Calculated properties

Compound	Symmetry	Theory	Result
Mn2AuGa	P4/mmm	r2SCAN	elastic constant (C11) 163 GPa; elastic constant (C12) 55.0 GPa; elastic constant (C13) 93.8 GPa; elastic constant (C33) 146 GPa; elastic constant (C44) 73.8 GPa; elastic constant (C66) 47.1 GPa
La4Co3O10	Fmm2	r²SCAN+U	elastic constant (C11) 294 GPa; elastic constant (C12) 114 GPa; elastic constant (C13) 122 GPa; elastic constant (C22) 275 GPa; elastic constant (C23) 122 GPa; elastic constant (C33) 285 GPa
La2MgGa	P4/mmm	r2SCAN	elastic constant (C11) 59.4 GPa; elastic constant (C12) 35.1 GPa; elastic constant (C13) 34.9 GPa; elastic constant (C33) 47.0 GPa; elastic constant (C44) 34.0 GPa; elastic constant (C66) 33.4 GPa
YZrZn4	Pmmm	r2SCAN	elastic constant (C44) 70.7 GPa; elastic constant (C55) 58.7 GPa; elastic constant (C66) 59.6 GPa
PtRuO4	P21/c	r2SCAN	elastic constant (C11) 355 GPa; elastic constant (C12) 233 GPa; elastic constant (C13) 198 GPa; elastic constant (C22) 315 GPa; elastic constant (C23) 211 GPa; elastic constant (C33) 472 GPa
C12H16O2	P-1	r²SCAN+rVV10	elastic constant (C11) 19.3 GPa; elastic constant (C12) 9.6 GPa; elastic constant (C13) 3.6 GPa; elastic constant (C22) 32.0 GPa; elastic constant (C23) 2.9 GPa; elastic constant (C33) 25.3 GPa
C16H10	P21/c	r²SCAN+rVV10	elastic constant (C44) 6.9 GPa; elastic constant (C55) 5.5 GPa; elastic constant (C66) 6.7 GPa; elastic constant (C15) 2.6 GPa; elastic constant (C25) 1.3 GPa; elastic constant (C35) 0.3 GPa
YPSe2S2	P-1	r²SCAN+rVV10	elastic constant (C11) 73.9 GPa; elastic constant (C12) 15.6 GPa; elastic constant (C13) 13.8 GPa; elastic constant (C22) 61.9 GPa; elastic constant (C23) 12.0 GPa; elastic constant (C33) 24.6 GPa
Mg6HfS8	Fm-3m	r2SCAN	elastic constant (C11) 126 GPa; elastic constant (C12) 39.8 GPa; elastic constant (C44) 49.6 GPa
Cu2ScO4	C2/c	r2SCAN	elastic constant (C11) 279 GPa; elastic constant (C12) 121 GPa; elastic constant (C13) 148 GPa; elastic constant (C22) 371 GPa; elastic constant (C23) 118 GPa; elastic constant (C33) 265 GPa
TiTa2Nb2	C2/m	r2SCAN	elastic constant (C11) 225 GPa; elastic constant (C12) 144 GPa; elastic constant (C13) 150 GPa; elastic constant (C22) 228 GPa; elastic constant (C23) 138 GPa; elastic constant (C33) 221 GPa
BaF	R-3m	r2SCAN	elastic constant (C11) 47.6 GPa; elastic constant (C12) 24.6 GPa; elastic constant (C13) 20.8 GPa; elastic constant (C33) 56.1 GPa; elastic constant (C44) 12.6 GPa; elastic constant (C14) -5.4 GPa
In15SnO24	C2	r2SCAN	elastic constant (C11) 251 GPa; elastic constant (C12) 126 GPa; elastic constant (C13) 126 GPa; elastic constant (C22) 246 GPa; elastic constant (C23) 126 GPa; elastic constant (C33) 249 GPa
Y2Co2Si2C	C2/m	r2SCAN	elastic constant (C46) 7.0 GPa
MoPt2GeSi2	Pmc21	r2SCAN	elastic constant (C11) 309 GPa; elastic constant (C12) 150 GPa; elastic constant (C13) 138 GPa; elastic constant (C22) 330 GPa; elastic constant (C23) 105 GPa; elastic constant (C33) 333 GPa